DFT results

Compound  Symmetry  Theory  Result
orthorhombic Sc₄Pd₄Ag₃Au  No. 44  PET-MAD-S 1.6 (machine-learned potential)  unit cell volume 423.1 Å³; number of atoms in the cell 24
trigonal SnGeTe₃  No. 162  LDA  unit cell volume (Z = 2) 300.9 Å³
rhombohedral ZrTaC₂  No. 166  r2SCAN  unit cell volume (hexagonal axes) 143.8 Å³; number of atoms in the cell 12
InAlB2N4  Pm  PET-OMat-S (machine-learned potential)  unit cell volume 83.77 Å³; number of formula units Z 1
hexagonal TiAs  No. 194  HSE03  unit cell volume 135.8 Å³; number of formula units Z 4
monoclinic MgHgO₂  No. 15  r2SCAN  unit cell volume 208.4 Å³; number of formula units Z 4
WC-type NbN  P-6m2  MACE-MPA-0 (machine-learned potential)  unit cell volume 21.83 Å³; number of atoms in the cell 2; volume per atom 10.91 Å³
orthorhombic NiScAlS₄  No. 62  HSE06+D3  unit cell volume (28 atoms) 521.4 Å³; volume per atom 18.62 Å³
tetragonal CaIn₂Te₄  No. 97  PBEsol  unit cell volume (14 atoms) 453.1 Å³; volume per atom 32.36 Å³
monoclinic PtNi₃Ge₄  No. 6  PET-OMat-S (machine-learned potential)  unit cell volume 116.1 Å³; number of atoms in the cell 8
B1 InAs  -  WC  unit cell volume (Z = 4) 181.3 Å³; volume per atom 22.66 Å³
monoclinic AgCuHgSnSe₄  No. 5  LDA  unit cell volume 408.4 Å³; number of atoms in the cell 16
hexagonal In₂Ga  No. 189  LDA  unit cell volume 201.3 Å³; number of formula units Z 3; volume per atom 22.36 Å³
rock-salt KCl  Fm-3m  PBE  unit cell volume 260.0 Å³; number of atoms in the cell 8; volume per atom 32.50 Å³
orthorhombic Pd₅CoSi₂Ge  No. 38  PBEsol  unit cell volume (Z = 2) 246.7 Å³
SrRhGa  P4/nmm  r2SCAN  unit cell volume 143.5 Å³; number of formula units Z 2